Calculated properties

hexagonal Ru(0001)/cubic antiperovskite Ca3PN(100) stack, fit 3
functional: r2SCAN+rVV10 with HSE06 band edges
remark: this method failed a lab check: a barrier's change between two metals on one substrate
n-SBH: 1.57 eV
p-SBH: 0.0457 eV

FePdSbO5 in P2/m
functional: r2SCAN+U+rVV10
density: 6.64 g/cm³
decomposition energy ΔEd (compound minus competing phases): 22 meV/atom
electronic DOS g(EF): 0.05 per eV per atom